First-principles data

Task: estimate the the relaxation of a second structure type (r2SCAN) result for NaCaP (P4/nmm, No. 129).
Answer: calculated Eg^KS(half-Heusler) − Eg^KS(initial phase) 0.42 eV and volume change on transformation to the half-Heusler structure 12.4 %